Simulation summary

formula, symmetry, case, functional, remark, result
beta-UCdO4, -, "neutral U on the Cd site, supercell of 24 atoms", PBEsol, -, mean outward shift of the defect site's first shell of neighbours -0.157 Å; largest shift of a host atom 0.167 Å
Ca5Au4Ga, "P4/mmm, #123", -, r2SCAN, -, states at the Fermi level 0.58 per eV per atom
InO, "I4/mmm, #139", -, r2SCAN, -, lowest optical phonon at the zone centre (negative if imaginary) 135.5 cm⁻¹
ScPSe2S2, "P-1, #2", -, r²SCAN+rVV10, -, layer thickness between outermost nuclei 4.80 Å; layer spacing in the crystal 6.77 Å; shortest contact between layers 3.58 Å
Ca2Ga3Si, "Pmm2, #25", -, r2SCAN, -, absorption of a small sphere in water (400 to 700 nm) 11 μm²/μm³; absorption of a small sphere in water (700 to 1350 nm) 7.1 μm²/μm³
LaRu2Ga2, "I4/mmm, #139", -, r2SCAN, -, interband ε2 (3 eV) 12; interband ε2 (5 eV) 8.0
CaLaAuCu, P3m1, on the lattice of CaLaIrCu, HSE03+SOC, -, calculated band gap 0.00 eV
K2HSI, "P21/m, #11", -, r2SCAN, without LO-TO splitting, highest zone-center phonon 2649 cm⁻¹
ZrV4Mn5, "P4/mmm, #123", -, r2SCAN, -, colour CIELAB (L*) 75; colour CIELAB (a*) 1; colour CIELAB (b*) 0.00; colour CIELAB (C*) 1
Sc2RuIrGa4, "Amm2, #38", -, r2SCAN, -, nearest neighbours (Ru–Ga) 2.53 Å; nearest neighbours (Ir–Ga) 2.54 Å; nearest neighbours (Sc–Ru) 2.72 Å; nearest neighbours (Sc–Ir) 2.77 Å
TiAuGa, "P63/mmc, #194", -, r2SCAN, -, mean field temperature 241 K; Curie Weiss temperature 92 K; magnon bandwidth 244 meV
HgS5, "P-4b2, #117", -, r²SCAN+rVV10, -, volume 29.2 Å³ per atom